First-principles data

formula & symmetry & system & functional & remark & result \\
\hline
rhombohedral Ba₂SeTe & R3m, rhombohedral & - & r2SCAN0 & - & calculated VBM–CBM gap 3.59 eV \\
Au4Ga2Sn5 & C2/m & - & r2SCAN & - & absorption cross section per particle volume (C_abs/V) for a small sphere immersed in water, 400 to 700 nm 8.6 μm²/μm³; absorption cross section per particle volume (C_abs/V) for a small sphere immersed in water, 700 to 1350 nm 1.6 μm²/μm³ \\
monoclinic Mg₅CuO₆ & C2/m, monoclinic & - & r2SCAN & - & magnetic transition temperature from mean-field theory (MFT) 20 K; Curie–Weiss temperature -18 K \\
monoclinic tripotassium hydrogen diselenate (K₃HSe₂O₈) & C2/c, monoclinic & (001) facet, outermost layer half a layer of K, subsurface K and 2 O & r2SCAN & - & occupied surface-state energy relative to the VBM 0.60 eV; isotropic part of the surface stress tensor (positive for tension) 0.0 N/m \\
monoclinic Zr₂VSSe₅ & Cm, monoclinic & - & HSE06+D3(BJ) & - & net magnetic moment μ 0.16 μB/atom \\
monoclinic aluminum tantalate (AlTaO₄) & C2/m, monoclinic & - & HSE06 & - & calculated VBM–CBM gap 5.75 eV \\
orthorhombic Ga₆InP₇ & Imm2, orthorhombic & +1.6% biaxial strain in the (001) plane & MACE-MPA-0 (machine-learned potential) & - & strain energy Es 4.005 meV atom⁻¹; average of the two in-plane principal stresses (tension taken as positive) 1.814 GPa \\
HfZn3 & P63/mmc & (0001) surface & r2SCAN & - & electron work function 3.96 eV \\
Li2ZnF4 & Cmmm & - & r2SCAN+U, scaled to measurement & - & photoluminescence (PL) emission energy of divalent manganese from r2SCAN with a Hubbard U correction 1.80 eV \\
monoclinic Cu₂UO₁₀As₂ & C2/m, monoclinic & - & HSE06 & - & calculated VBM–CBM gap 4.04 eV \\
RbSnH2 & C2 & on the lattice of RbGeH2 & HSE06 & - & calculated lowest direct bandgap 2.714 eV \\
monoclinic GaPtCa₂O₆ & P2₁/c, monoclinic & - & r2SCAN & - & mean net atomic charge of Ca from Bader analysis 1.60 e; mean net atomic charge of Pt from Bader analysis 1.76 e; mean net atomic charge of Ga from Bader analysis 2.02 e; mean net atomic charge of O from Bader analysis -1.16 e \\
Sm6Ni15As10 & P63/m & - & r2SCAN+rVV10 & - & ωp,min over all directions 1.18 eV; maximum plasma frequency 2.69 eV; plasma frequency along the a axis 1.18 eV; ħω_p,b 1.18 eV; ωp (E ∥ c) 2.69 eV; rms group velocity of electrons at the Fermi energy 1.73 10⁵ m/s \\
rhombohedral Mo₆Ti & R3̄m, rhombohedral & on the lattice of VMo6 & r2SCAN+D3(BJ) & - & DOS within ~0.2 eV of EF 0.466 states/eV per atom \\
tetragonal InRh₂Nb₂ & P4/mbm, tetragonal & - & r2SCAN & - & single-crystal elastic constant C11 250 GPa; single-crystal elastic constant C12 172 GPa; single-crystal elastic constant C13 145 GPa; single-crystal elastic constant C33 310 GPa; single-crystal elastic constant C44 71.8 GPa; single-crystal elastic constant C66 60.1 GPa \\
NiBi2 & C2/m & - & PBEsol with spin–orbit coupling & - & superconducting gap Δ 0.096 meV; London penetration depth λL 68 nm; superconducting coherence length 700 nm; phonon-enhanced Sommerfeld coefficient 5.1 mJ/(K² mol of formula units); DOS at EF summed over both spin channels 0.48 per eV per atom; plasma frequency ωp 3.5 eV \\
tetragonal V₂ZrCaO₈ & I4̄m2, tetragonal & n-type conduction & r2SCAN with spin–orbit coupling & - & Seebeck coefficient at 900 K and a carrier concentration of 1e+18 cm⁻³ -637 μV/K; Seebeck coefficient at 900 K and a carrier concentration of 1e+19 cm⁻³ -439 μV/K; Seebeck coefficient at 900 K and a carrier concentration of 1e+20 cm⁻³ -247 μV/K; Seebeck coefficient at 900 K and a carrier concentration of 1e+21 cm⁻³ -88 μV/K \\
orthorhombic Ru₅Nb₂ScB₂ & Cmmm, orthorhombic & - & r2SCAN & - & unscreened free-electron (Drude) plasma energy 2.92 eV; lowest of the three principal unscreened plasma energies 2.27 eV; energy of the lowest plasmon mode 23.40 eV; solar energy absorption of an opaque layer 46 %; daylight transmittance of a 10 nm film 13 %; width of the energy range where the principal components of Re ε differ in sign 0.00 eV \\
LiSrP & P-6m2 & (11-20) surface, 8.5 Å film & TASK & - & surface ionization potential 2.50 eV \\
film of Bi₂O₂Se(112) (I4/mmm) on K₃As(101̄0) (P6₃/mmc) & - & - & r2SCAN+rVV10 & - & work of separation 0.859 J/m2; shortest interatomic distance across the interface 2.50 Å \\
tetragonal SnAl₂Zr₅ & I4/mcm, tetragonal & - & r2SCAN & - & net magnetic moment μ 0.13 μB/atom \\
cubic carbon (C) & Fd3̄m, cubic & interstitial carbon neighboring tin on a lattice site & HSE06 & Sn_C–C_i(-1) may not be converged & Eb (energy cost of separating the pair) for (Sn_C-Cᵢ)′ from Sn_C× + Cᵢ′ 3.22 eV \\
hexagonal Al₃BC₃ & P6₃cm, hexagonal & vacancy on the boron sublattice, site 4b at 1/3 2/3 0.26 & r2SCAN with HSE06 band edges & further charges may be stable & acceptor level (0/1-) above Ev 1.34 eV; acceptor level (0/1-) below Ec 1.23 eV; double acceptor level (1-/2-) above Ev 1.85 eV; double acceptor level (1-/2-) below Ec 0.73 eV; triple acceptor level (2-/3-) above Ev 2.36 eV; triple acceptor level (2-/3-) below Ec 0.22 eV \\
glassy Zr₀.₄₈La₀.₂₆Si₀.₁₄Ti₀.₁₂O₁.₈₇ & - & - & r2SCAN+rVV10 & a learned potential made the glass & optical relative permittivity ε_opt 4.28; static permittivity εs 21.4 \\
orthorhombic Zn₄ScY₅ & Pmmm, orthorhombic & - & r2SCAN & - & bulk modulus B0 59 GPa \\
TiNbMn2 & P4/mmm & - & r2SCAN & - & perceptual lightness L* 80; a* -2; CIELAB b* (+ yellow, − blue) -1; C* 2 \\
monoclinic Pt₂PdLa₄ & C2/m, monoclinic & - & r2SCAN & - & unscreened free-electron (Drude) plasma energy 2.85 eV; lowest of the three principal unscreened plasma energies 2.66 eV; energy of the lowest plasmon mode 10.71 eV; quasi-static Q_LSPR (−ε1/ε2) at 633 nm 0.21; solar energy absorption of an opaque layer 44 %; daylight transmittance of a 10 nm film 35 % \\
monoclinic Mo₂SbSe₂ & P2₁/m, monoclinic & - & r2SCAN & - & single-crystal elastic constant C44 55.2 GPa; single-crystal elastic constant C55 56.5 GPa; single-crystal elastic constant C66 59.3 GPa; single-crystal elastic constant C15 5.1 GPa; single-crystal elastic constant C25 -1.6 GPa \\
cubic Fe₄HfP₁₂ & Im3̄, cubic & - & r2SCAN & - & bulk modulus B0 172 GPa \\
Ba5Pt2O9 & P321 & Pt vacancy, site 2d at 1/3 2/3 0.9 & HSE06 & - & transition level (1+/1-) above Ev 0.78 eV; transition level (1+/1-) below Ec 2.90 eV; transition level (1-/3-) above Ev 0.96 eV; transition level (1-/3-) below Ec 2.72 eV; transition level (3-/4-) above Ev 1.48 eV; transition level (3-/4-) below Ec 2.20 eV \\
monoclinic WNiSe₄ & P2/c, monoclinic & - & r2SCAN & - & DOS within ~0.4 eV of EF 0.625 states/eV per atom \\
rhombohedral Au₂Eu₃ & R3̄, rhombohedral & 151Eu Mössbauer spectrum & r2SCAN & - & mean IS (vs. EuF₃) -6.3 mm/s \\